Computed values

Calculations on monoclinic molybdenum diarsenide [P21] with r²SCAN yield a unit cell volume of 102.6 Å³ and a number of atoms in the cell of 6. Calculations on tetragonal UPd5Al2 [I4/mmm] with r²SCAN yield a unit cell volume (16 atoms) of 257.8 Å³ and a volume per atom of 16.11 Å³. Calculations on cubic K3PBr6 [Fm-3m] with GGA-PBE yield a unit cell volume (40 atoms) of 1473 Å³. With GGA-PBEsol, we obtain for monoclinic CuAg4Au3Al [Cm] a unit cell volume (Z = 2) of 287.7 Å³. Calculations on tetragonal ScV2Ga4 [I4/mmm] with GGA-PBEsol yield a unit cell volume of 210.6 Å³ and a number of atoms in the cell of 14. Calculations on simple cubic elemental antimony with rev-vdW-DF2 yield a unit cell volume (1 atom) of 31.10 Å³ and a volume per atom of 31.10 Å³. With r²SCAN+U, we obtain for Na2WTcO6 [P-1] a unit cell volume (Z = 2) of 246.6 Å³ and a volume per atom of 12.33 Å³. With r²SCAN+rVV10, we obtain for monoclinic Rb3NaAu2Sb2 [Pm] a unit cell volume of 270.7 Å³ and a number of formula units Z of 1. Calculations on Ca3MnCr2O8 [P21] with PBE+U yield a unit cell volume of 338.2 Å³ and a number of atoms in the cell of 28. With optB88-vdW, we obtain for TiFe [Pm-3m] a unit cell volume (Z = 1) of 25.48 Å³. With r²SCAN, we obtain for orthorhombic CaMnCo4 [Cmmm] a unit cell volume of 179.3 Å³, a number of formula units Z of 2 and a volume per atom of 14.94 Å³. With PET-MAD-S 1.6 (machine-learned potential), we obtain for orthorhombic In3BP2Sb2 [Pmm2] a unit cell volume of 205.1 Å³ and a number of atoms in the cell of 8. Calculations on rhombohedral ordered K0.5Li0.5NbO3 [R3] with MACE-MPA-0+D3(BJ) (machine-learned potential) yield a unit cell volume (hexagonal axes) of 379.9 Å³ and a number of atoms in the cell of 30. Calculations on tetragonal Bi2CdS4 [I-42d] with r²SCAN+rVV10 yield a unit cell volume (Z = 4) of 725.5 Å³ and a volume per atom of 25.91 Å³. Calculations on PdAs2 [Pa-3] with r²SCAN yield a unit cell volume of 218.9 Å³ and a number of formula units Z of 4. With PBE+D3(BJ), we obtain for trigonal ordered GaSe0.625S0.375 [P3m1] a unit cell volume of 374.5 Å³ and a number of atoms in the cell of 16. Calculations on tetragonal CsCl2 [I4/mmm] with PBEsol+D4 yield a unit cell volume of 433.0 Å³ and a number of atoms in the cell of 12. With r²SCAN, we obtain for hexagonal NiPt [P-6m2] a unit cell volume of 26.68 Å³, a number of atoms in the cell of 2 and a volume per atom of 13.34 Å³. With Tersoff (force field), we obtain for Si11C [Pm] a unit cell volume of 215.5 Å³, a number of atoms in the cell of 12 and a volume per atom of 17.96 Å³. With GGA-PBEsol, we obtain for orthorhombic In2Al2SbAs3 [Cmmm] a unit cell volume of 347.4 Å³ and a number of formula units Z of 2. With r²SCAN, we obtain for cubic uranium trialuminide [Pm-3m] a unit cell volume (4 atoms) of 78.41 Å³. With PET-OMAD-S (machine-learned potential), we obtain for monoclinic Cd4Mg2SeTe5 [Cm] a unit cell volume (Z = 2) of 786.3 Å³. With r²SCAN, we obtain for orthorhombic ErRhGe [Pnma] a unit cell volume (Z = 4) of 218.4 Å³. Calculations on wurtzite InN [P63mc] with GFN1-xTB (tight binding) yield a unit cell volume of 69.66 Å³ and a number of formula units Z of 2. Calculations on monoclinic Mn3Ga2Br8 [C2/m] with r²SCAN+U+rVV10 yield a unit cell volume (26 atoms) of 767.5 Å³. Calculations on akimotoite (MgSiO3) [R-3] with BLYP yield a unit cell volume (hexagonal axes) of 276.4 Å³, a number of formula units Z of 6 and a volume per atom of 9.215 Å³. Calculations on L12 FePd3 [Pm-3m] with r²SCAN yield a unit cell volume of 57.60 Å³, a number of formula units Z of 1 and a volume per atom of 14.40 Å³. Calculations on tetragonal copper aluminum selenide [P42/m] with GGA-PBEsol yield a unit cell volume of 198.2 Å³ and a number of atoms in the cell of 8. Calculations on CoNi3 [R-3m] with EAM (force field) yield a unit cell volume (hexagonal axes) of 131.6 Å³, a number of atoms in the cell of 12 and a volume per atom of 10.96 Å³. With GGA-PBEsol, we obtain for tetragonal Hf3ZrTa4N4 [I4mm] a unit cell volume of 334.2 Å³, a number of formula units Z of 2 and a volume per atom of 13.93 Å³. Calculations on tetragonal HfRh6Sn [P4/mmm] with PET-OMat-S (machine-learned potential) yield a unit cell volume of 123.3 Å³ and a number of atoms in the cell of 8. With GGA-PBEsol, we obtain for monoclinic VMoAs4 [Cm] a unit cell volume of 193.0 Å³ and a number of atoms in the cell of 12.